CaThN2 (R-3m)
functional: r2SCAN
net magnetic moment: 0.00 μB per formula unit

LiV2Se4 (C2/m)
functional: r2SCAN
net magnetic moment: 3.02 μB per formula unit

Ru2AgCuNi2 (Pm)
functional: r2SCAN
remark: another spin order may be lower
net magnetic moment: 4.39 μB per formula unit

GdZnAsO (P4/nmm)
functional: PBEsol
remark: other calculations of this phase find no net moment
net magnetic moment: 7.0 μB per formula unit

Y3Si6N11 (P4bm)
functional: r2SCAN
net magnetic moment: 0.00 μB per formula unit

MgNi2O4 (Cm)
functional: r²SCAN+U
net magnetic moment: 0.00 μB per formula unit

ScMnPd2 (P4/mmm)
functional: MS1
remark: other calculations of this phase find no net moment
net magnetic moment: 3.92 μB per formula unit

FePt2Cd (P4/mmm)
functional: WC
remark: other calculations of this phase find no net moment
net magnetic moment: 3.70 μB per formula unit

Hg2TaBr6 (P-1)
functional: r²SCAN+rVV10
net magnetic moment: 0.00 μB per formula unit

EuHgGeSe4 (Ama2)
functional: r²SCAN+rVV10
net magnetic moment: 0.00 μB per formula unit

Mg7Zr2 (P-31m)
functional: r2SCAN
net magnetic moment: 2.41 μB per formula unit

PdO2 (Pnma)
functional: PBE
net magnetic moment: 0.00 μB per formula unit